Simulation summary

At the r²SCAN level, tetragonal Hf$_{2}$NbGe (hafnium niobium germanide) (space group P4/mmm, No. 123) shows a density of states at the Fermi level with spin-orbit coupling of 0.72 per eV per atom.
According to r2SCAN+rVV10, monoclinic BaAgVTe$_{3}$ (barium silver vanadium telluride) (space group P2$_{1}$/m, No. 11) has a density of states at the Fermi level with spin-orbit coupling of 0.40 per eV per atom.
At the r²SCAN level, Pd6Pt3Ga (space group P21/m) shows a density of states at the Fermi level with spin-orbit coupling of 1.03 per eV per atom.
At the r2SCAN+rVV10 level, monoclinic AsBi$_{2}$TeY$_{4}$ (space group P2/m, No. 10) shows a density of states at the Fermi level with spin-orbit coupling of 0.27 per eV per atom.
According to r²SCAN, monoclinic Hf$_{2}$Ti$_{2}$N$_{3}$ (hafnium titanium nitride) (space group C2/m, No. 12) has a density of states at the Fermi level with spin-orbit coupling of 0.42 per eV per atom and a cohesive energy per atom with spin-orbit coupling (SOC) of 6.84 eV atom⁻¹.
According to r²SCAN, Li2SrAu2Sb2 (space group R-3m) has a density of states at the Fermi level with spin-orbit coupling of 0.12 per eV per atom.
According to r²SCAN, CaMg2Sn3 (space group Cmmm) has a density of states at the Fermi level with spin-orbit coupling of 0.37 per eV per atom.
At the r²SCAN level, orthorhombic HfAs$_{2}$ (hafnium arsenide) (space group Pnma, No. 62) shows a density of states at the Fermi level with spin-orbit coupling of 0.09 per eV per atom.
According to r²SCAN, rhombohedral Hf$_{2}$V$_{3}$Mn intermetallic (space group R$\bar{3}$m, No. 166) has a density of states at the Fermi level with spin-orbit coupling of 0.90 per eV per atom and a cohesive energy per atom with spin-orbit coupling (SOC) of 4.96 eV atom⁻¹.
According to r²SCAN, trigonal SrGaIrO$_{6}$ (strontium gallium iridium oxide) (space group P312, No. 149) has a density of states at the Fermi level with spin-orbit coupling of 0.29 per eV per atom.
According to r²SCAN, monoclinic PdAu$_{3}$Zn$_{6}$ intermetallic (space group P2$_{1}$/m, No. 11) has a density of states at the Fermi level with spin-orbit coupling of 0.26 per eV per atom.
According to r²SCAN, orthorhombic AgTiSnS$_{4}$ (silver titanium tin sulfide) (space group Imma, No. 74) has a density of states at the Fermi level with spin-orbit coupling of 0.26 per eV per atom.
According to r2SCAN+rVV10, Sr2PtP (space group P21/m) has a density of states at the Fermi level with spin-orbit coupling of 0.51 per eV per atom.
According to r²SCAN, tetragonal Zr$_{2}$TaSi$_{2}$ (zirconium tantalum silicide) (space group P4/mbm, No. 127) has a density of states at the Fermi level with spin-orbit coupling of 0.36 per eV per atom and a cohesive energy per atom with spin-orbit coupling (SOC) of 6.48 eV atom⁻¹.
According to r²SCAN, monoclinic CaBi$_{2}$RuO$_{8}$ (calcium bismuth ruthenium oxide) (space group P2/m, No. 10) has a density of states at the Fermi level with spin-orbit coupling of 0.02 per eV per atom.
At the r2SCAN+rVV10 level, monoclinic BrCl$_{3}$Ir (space group Cc, No. 9) shows a density of states at the Fermi level with spin-orbit coupling of 0.46 per eV per atom.